Simulation summary

When Li2In4Se4S [P-3m1, no. 164] is calculated with r2SCAN with independent particles and HSE06's gap, at long wavelengths, the static birefringence Δn (IPA) is 0.208 and the long-wavelength refractive index (IPA) is 2.64.
When La4Ti3O12 [R-3, no. 148] is calculated with r2SCAN with independent particles and HSE06's gap, at long wavelengths, the static birefringence Δn (IPA) is 0.119 and the long-wavelength refractive index (IPA) is 2.24.
We ran r2SCAN with independent particles and HSE06's gap, at long wavelengths on indium(III) tungstate (In2W3O12) [Pbcn, no. 60] and found that its static birefringence Δn (IPA) is 0.007 and its long-wavelength refractive index (IPA) is 1.74.